- N3YZn3 (space group No. 194): r2SCAN+SOC (remark: The undoped crystal's own electrons and holes change the coefficient by 10 μV/K or more up to 10¹⁸ per cm³ at 900 K, and the second set's often at heavier doping and lower temperature too. Those values hang on the gap, and on giving electrons and holes the same relaxation time. r2SCAN usually makes a gap too narrow. HSE06 gives these bands a gap of 1.84 eV) intrinsic Seebeck coefficient at 600 K with DOS scattering -777 uV/K, intrinsic Seebeck coefficient at 900 K with DOS scattering -518 uV/K
- Pd6Sn2Te (space group P-62m): DFT-r2SCAN L* (CIELAB colour) 79, CIE a* 0.00, b* coordinate in CIELAB colour space 8, C* 8